1. Ca2Ni4SnGe3 [P-4m2]: DFT (r2SCAN) energy above hull 36 meV/atom, cohesive energy 4.25 eV/atom, states at Fermi level 0.51 per eV per atom, unenhanced Sommerfeld coefficient 11.9 mJ/(mol K²), density 6.39 g/cm³, formation energy with spin-orbit coupling -0.486 eV/atom
2. Cu3Mn4ThO12 [Im-3]: r²SCAN+U energy above hull 0.0 meV/atom, states at Fermi level 0.20 per eV per atom, unenhanced Sommerfeld coefficient 9.4 mJ/(mol K²), density 6.94 g/cm³, formation energy with spin-orbit coupling -1.952 eV/atom
3. YbBi2O4Br [P4/mmm]: DFT (r2SCAN) isochoric heat capacity (50 K) 52.8 J/(mol K), isochoric heat capacity (100 K) 96.0 J/(mol K), isochoric heat capacity (200 K) 147.2 J/(mol K), isochoric heat capacity (298 K) 171.2 J/(mol K), isochoric heat capacity (600 K) 191.2 J/(mol K), isochoric heat capacity (1000 K) 196.8 J/(mol K)
4. IrCoNi2Al4 [Fmmm]: PBEsol+DMFT electronic heat capacity coefficient γ 11.528 mJ/(mol K²)
5. ruthenium aluminide (RuAl) [P4/mmm]: PET-OMAD-S (machine-learned potential) mean linear thermal expansion coefficient at 300 K 8.223 10⁻⁶/K, mean Grüneisen parameter at 300 K 1.802, heat capacity at constant pressure at 300 K 44.98 J/(mol K), entropy at 298.15 K 51.18 J/(mol K)
6. HfFeNi4 [F-43m]: DFT (r2SCAN) energy above hull 86 meV/atom, cohesive energy 5.22 eV/atom, states at Fermi level 0.42 per eV per atom, unenhanced Sommerfeld coefficient 5.94 mJ/(mol K²), density 10.48 g/cm³, formation energy with spin-orbit coupling -0.284 eV/atom
7. CaScAlSiO6 [C2]: DFT (r2SCAN) vibrational entropy (50 K) 5 J/(mol K), vibrational entropy (100 K) 28 J/(mol K), vibrational entropy (200 K) 92 J/(mol K), vibrational entropy (298 K) 152 J/(mol K), vibrational entropy (600 K) 291 J/(mol K), vibrational entropy (1000 K) 410 J/(mol K)
8. V2CrAs4 [C2/m]: DFT (r2SCAN) energy above hull 121 meV/atom, cohesive energy 3.85 eV/atom, states at Fermi level 0.42 per eV per atom, unenhanced Sommerfeld coefficient 7.00 mJ/(mol K²), density 6.19 g/cm³
9. Pt8Cu2Sb [C2/m]: DFT (r2SCAN) energy above hull 80 meV/atom, cohesive energy 5.19 eV/atom, states at Fermi level 0.79 per eV per atom, unenhanced Sommerfeld coefficient 20.5 mJ/(mol K²), density 18.04 g/cm³, formation energy with spin-orbit coupling -0.093 eV/atom
10. NbTa2 [Fd-3m], in the ZrTa2 lattice: PBEsol+DMFT electronic heat capacity coefficient γ 12.297 mJ/(mol K²)
11. TaPd3 [P6_3/mmc]: PBEsol+DMFT electronic heat capacity coefficient γ 5.052 mJ/(mol K²)
12. amorphous TaTeOx (Ta:Te = 31:69): r²SCAN+rVV10 (remark: a learned potential made the glass) vibrational entropy at 300 K 2.74 k_B per atom, zero-point energy 64.9 meV/atom
13. Ni3S [C2/m]: PBEsol+DMFT electronic heat capacity coefficient γ 15.208 mJ/(mol K²)
14. ThVB4 [Cmmm]: DFT (r2SCAN) energy above hull 0.0 meV/atom, cohesive energy 6.61 eV/atom, states at Fermi level 0.09 per eV per atom, unenhanced Sommerfeld coefficient 1.26 mJ/(mol K²), density 8.19 g/cm³, formation energy with spin-orbit coupling -0.714 eV/atom
15. Fe6BGe2 [P-62m]: PBEsol+DMFT electronic heat capacity coefficient γ 252.00 mJ/(mol K²)
16. CaHfPt2As2 [P6_3/mmc]: DFT (r2SCAN) energy above hull 64 meV/atom, cohesive energy 5.36 eV/atom, states at Fermi level 0.38 per eV per atom, unenhanced Sommerfeld coefficient 5.40 mJ/(mol K²), density 10.7 g/cm³, formation energy with spin-orbit coupling -1.093 eV/atom